Calculated properties

hexagonal Au2ZnGa2 in P63/mmc
functional: r²SCAN
energy above hull: 37 meV/atom
cohesive energy: 2.99 eV/atom
states at Fermi level: 0.32 per eV per atom
unenhanced Sommerfeld coefficient: 3.80 mJ/(mol K²)
density: 10.71 g/cm³
formation energy with spin-orbit coupling: -0.215 eV/atom

monoclinic CrAlSi in Cm
functional: r²SCAN
energy above hull: 92 meV/atom
cohesive energy: 4.06 eV/atom
states at Fermi level: 0.27 per eV per atom
unenhanced Sommerfeld coefficient: 1.89 mJ/(mol K²)
density: 4.65 g/cm³

tetragonal YPd2Sb2 in P4/nmm
functional: r²SCAN
energy above hull: 153 meV/atom
cohesive energy: 4.25 eV/atom
states at Fermi level: 0.56 per eV per atom
unenhanced Sommerfeld coefficient: 6.60 mJ/(mol K²)
density: 8.21 g/cm³
formation energy with spin-orbit coupling: -0.760 eV/atom

hexagonal ScHf3Ti2 in P-62m
functional: r²SCAN
energy above hull: 49 meV/atom
cohesive energy: 5.38 eV/atom
states at Fermi level: 0.62 per eV per atom
unenhanced Sommerfeld coefficient: 8.76 mJ/(mol K²)
density: 8.87 g/cm³
formation energy with spin-orbit coupling: 0.033 eV/atom

tetragonal SrNi4As3 in P4/mmm
functional: r²SCAN
energy above hull: 52 meV/atom
cohesive energy: 4.15 eV/atom
states at Fermi level: 0.66 per eV per atom
unenhanced Sommerfeld coefficient: 12.40 mJ/(mol K²)
density: 6.84 g/cm³

rhombohedral Y3ZrIr8 in R3m
functional: r²SCAN
energy above hull: 38 meV/atom
cohesive energy: 7.09 eV/atom
states at Fermi level: 0.47 per eV per atom
unenhanced Sommerfeld coefficient: 13.3 mJ/(mol K²)
density: 14.93 g/cm³
formation energy with spin-orbit coupling: -0.842 eV/atom

orthorhombic Mg6IrIn2 in Immm
functional: r²SCAN
energy above hull: 109 meV/atom
cohesive energy: 2.60 eV/atom
states at Fermi level: 0.37 per eV per atom
unenhanced Sommerfeld coefficient: 7.92 mJ/(mol K²)
density: 4.89 g/cm³
formation energy with spin-orbit coupling: -0.129 eV/atom

monoclinic GeTeSe in C2/m
functional: r2SCAN+rVV10
energy above hull: 59 meV/atom
cohesive energy: 3.20 eV/atom
states at Fermi level: 0.46 per eV per atom
unenhanced Sommerfeld coefficient: 3.24 mJ/(mol K²)
density: 5.33 g/cm³
formation energy with spin-orbit coupling: -0.114 eV/atom
experimental value: GeTeSe (α): density = 5.6 g/cm³